Simulation summary

| formula | space group | theory | result |
|---|---|---|---|
| alpha-Cr2O3 | - | DFT-PBEsol | conventional cell volume (hexagonal axes, Z = 6) 279.3 Å³; volume per atom 9.310 Å³ |
| FeVO3 | No. 33 | r²SCAN+U | volume of the conventional unit cell 196.8 Å³; number of atoms in the cell 20 |
| NiAuCu2 | R3m | PET-OMat-S (machine-learned potential) | conventional cell volume (hexagonal axes) 160.2 Å³; number of atoms in the cell 12 |
| In19As14Te7 | P31m | r²SCAN+rVV10 | conventional cell volume (40 atoms) 1222 Å³ |
| PbZnSeTe | No. 156 | PET-MAD-S 1.6 (machine-learned potential) | unit cell volume (4 atoms) 135.4 Å³; volume per atom 33.86 Å³ |
| S | Cmme | HSE06+D3 | volume of the conventional unit cell (8 atoms) 208.2 Å³; volume per atom 26.02 Å³ |
| GaAl | No. 166 | SevenNet-0 (machine-learned potential) | unit-cell volume (hexagonal axes) 104.4 Å³; number of formula units Z 3 |
| CoPtNi | No. 129 | DFT-PBEsol | volume of the unit cell (6 atoms) 72.55 Å³ |
| Zr3GaN | No. 63 | PET-OMAD-S (machine-learned potential) | conventional cell volume 334.5 Å³; number of atoms in the cell 20 |
| NaN3 | No. 166 | PET-OMat-S (machine-learned potential) | volume of the unit cell (hexagonal axes, Z = 3) 182.5 Å³ |
| TiCo | No. 221 | MEAM (force field) | unit cell volume 24.93 Å³; number of atoms in the cell 2; volume per atom 12.47 Å³ |
| MgH4ZnO4 | No. 10 | PBE+D3(BJ) | unit cell volume (10 atoms) 80.14 Å³; volume per atom 8.014 Å³ |
| SrAg4In8 | No. 139 | DFT-r2SCAN | volume of the unit cell 599.0 Å³; number of atoms in the cell 26; volume per atom 23.04 Å³ |
| YNiAs | No. 194 | DFT-r2SCAN | unit cell volume 108.8 Å³; number of formula units Z 2; volume per atom 18.13 Å³ |
| Zr6CoSb2 | No. 189 | DFT-r2SCAN | unit-cell volume (9 atoms) 191.2 Å³ |
| SmGd3Al4O12 | No. 6 | DFT-r2SCAN | volume of the conventional unit cell (Z = 1) 207.8 Å³ |